Computed values

[r2SCAN with HSE06 band edges] Ga₂GeMgN₄ (space group I4̄2m, #121), germanium vacancy defect (Vac_Ge), Δμ at the growth limit of lowest defect ΔH_f (remark: further charges may be stable): formation energy in the -2 charge state with the Fermi level at the valence band maximum = 12.84 eV, formation energy in the -3 charge state with the Fermi level at the valence band maximum = 16.19 eV, formation energy in the -4 charge state with the Fermi level at the valence band maximum = 19.95 eV
[r2SCAN with HSE06 band edges] Li₃Sb₂Sm (space group P3̄m1, #164), hydrogen interstitial defect (Hᵢ), Δμ at the growth limit of lowest defect ΔH_f: formation energy in the +1 charge state with the Fermi level at the valence band maximum = 1.89 eV, formation energy in the 0 charge state with the Fermi level at the valence band maximum = 1.44 eV, formation energy in the -1 charge state with the Fermi level at the valence band maximum = 1.44 eV
[r2SCAN with HSE06 band edges] hexagonal Al₄C₄Si, aluminum vacancy defect (Vac_Al), 2b site at fractional coordinates 1/3, 2/3, 0.3, optimal growth conditions for forming this defect (remark: further charges may be stable): formation energy in the -2 charge state with the Fermi level at the valence band maximum = 4.84 eV, formation energy in the -3 charge state with the Fermi level at the valence band maximum = 5.96 eV
[r2SCAN with HSE06 band edges] Dy₂O₃ (space group Ia3̄, #206), promethium substituting for dysprosium (Pm_Dy), Wyckoff 24d, x = 0.28, y = 0, z = 0.25, optimal growth conditions for forming this defect: formation energy in the 0 charge state with the Fermi level at the valence band maximum = 0.01 eV, formation energy in the -1 charge state with the Fermi level at the valence band maximum = 5.33 eV, formation energy in the -2 charge state with the Fermi level at the valence band maximum = 11.11 eV